triclinic CoI₁₀La₆ in P1̄
functional: r2SCAN+rVV10
mean Bader charge (La): 1.52 e
mean Bader charge (Co): -2.24 e
mean Bader charge (I): -0.69 e

tetragonal ordered ScMg₀.₂₅Zn₀.₇₅ in P4/mmm
functional: r2SCAN meta-GGA
mean Bader charge (Sc): 1.33 e
mean Bader charge (Mg): -0.31 e
mean Bader charge (Zn): -1.68 e